DFT results

* Pt2EuCa3Si6 (P6/mmm, No. 191): DFT-r2SCAN Bader volume averaged over Ca sites 13.5 Å3, Bader volume averaged over Eu sites 19.3 Å3, Bader volume averaged over Pt sites 30.2 Å3, Bader volume averaged over Si sites 21.3 Å3